Calculated properties

crystal & symmetry & method & DOS(E$_F$) (with SOC) [per eV per atom] \\
\hline
orthorhombic Zn$_3$AuSc & Imm2 & r2SCAN & 0.35 \\
monoclinic Sn$_3$FeLa$_3$ & C2/m & r2SCAN & 0.47 \\
AuHf3N2 & P63/mmc, hexagonal & r2SCAN & 0.54 \\
rhombohedral manganese ditelluride & R$\bar{3}$m & r2SCAN+rVV10 & 0.33 \\